DFT results

Calculations on Fe8CoP (space group P63/mmc) with DFT-r2SCAN yield a largest local moment of 2.86 μ_B, a saturation magnetization of 2.22 T, a Fermi-level spin polarization magnitude of 21 % and a ferromagnetic stabilization energy relative to the lowest competing magnetic order of 5 meV per magnetic atom.
With DFT-r2SCAN, we obtain for Sc8FeGa2 (space group C2/m) an elastic shear modulus of 33.1 GPa, a Young's modulus of 85.3 GPa, a Poisson ratio (ν) of 0.29, a ρ of 4.05 g/cm^3, a bulk modulus (K) of 66.9 GPa and a Ranganathan–Ostoja-Starzewski anisotropy index of 0.43.
With r2SCAN+D3(BJ), we obtain for CdS (space group P42/mnm) (remark: doubtful: it includes the strain energy of another functional's geometry) a ΔH_f of -0.8 eV atom⁻¹. Measurements on CdS (P63mc) find a formation enthalpy of -161.9 kJ/mol (single crystal, 298 K).
With DFT-HSE06, we obtain for Ti2AgAu (space group Pmm2) (3 + 3 superlattice) a total magnetic moment per atom of 0.7 Bohr magnetons per atom.
Calculations on ZrCuSiAs (space group P4/nmm) with DFT-r2SCAN (remark: −2.51 eV on another face) yield a r²SCAN adsorption energy of Cl of -1.96 eV.
With r2SCAN and r2SCAN+rVV10, we obtain for MgCdSeS (space group P3m1) (remark: signs depend on the cell's orientation) a lattice contribution to the linear electro-optic coefficient r22 of 0.63 pm/V, a lattice contribution to the linear electro-optic coefficient r33 of -0.50 pm/V, a lattice contribution to the linear electro-optic coefficient r13 of -0.36 pm/V and a lattice contribution to the linear electro-optic coefficient r51 of -0.23 pm/V.
Calculations on MgAg2 (space group Cmcm) with DFT-r2SCAN yield a ρλ along the worst axis of 11.2 ×10⁻¹⁶ Ω m².
Calculations on Y2ZrIr2In3 (space group Amm2) with DFT-r2SCAN yield a zz component of the Y electric-field-gradient tensor in its principal axis system of 8.55 ×10²¹ V/m², a η_Q(Y) of 0.29, a zz component of the Zr electric-field-gradient tensor in its principal axis system of 11.2 ×10²¹ V/m², a η_Q(Zr) of 0.09, a modulus of the zirconium nuclear quadrupole coupling e²Qq/h of 47.7 MHz and a highest ν_NQR(Zr) of 14.3 MHz.
With DFT-r2SCAN, we obtain for Ba5(BO3)3Br (space group C2221) an energy separation between the two highest valence bands of 0.00 eV.
With PBEsol+DMFT, we obtain for Zr2WVS8 (space group Pmm2) a max. long-lived d moment (PM state) of 0.861 μ_B, a maximum instantaneous local moment of a d shell of 1.890 μ_B and a m*/m_band of 1.662.
Calculations on FeSn3(PO4)6 (space group R3) with r2SCAN+U yield an electron effective mass of 5.70 m₀.
Calculations on Ta2Pd9Au (space group P4/mmm) with DFT-r2SCAN yield an elastic shear modulus of 83.1 GPa, a Young's modulus of 219 GPa, a Poisson ratio (ν) of 0.32, a ρ of 13.7 g/cm^3, a bulk modulus (K) of 201 GPa and a Ranganathan–Ostoja-Starzewski anisotropy index of 0.31.
Calculations on α-quartz GeO2 with DFT-r2SCAN yield an effective e_33 along the optimum direction of 0.25 C m⁻², a max. longitudinal piezo coefficient d of 6.5 pC/N, a maximum shear piezoelectric response d_shear of 13.5 pC/N, a hydrostatic d coefficient magnitude of 0.0 pC/N, a maximum g_33 over all directions of 116 mV m/N and a maximum thickness-mode electromechanical coupling coefficient k_t² of 1.9 %.
With DFT-r2SCAN, we obtain for Ca3ZnAl3Ge2 (space group P-62m) a density of states N(E) averaged over approximately E_F ± 0.2 eV of 0.307 states/eV per atom.
With r2SCAN+rVV10, we obtain for P63/m Ca5P3O12F(0001) on P63/mmc MoS2(0001) a work of interfacial separation of 0.295 J m⁻², a d_min (film–substrate) of 2.90 Å and an interfacial dipole energy of -0.118 eV.
Calculations on Cu3TaTe2S2 (space group Cmm2) with DFT-r2SCAN yield a volume of 24 Å3/atom.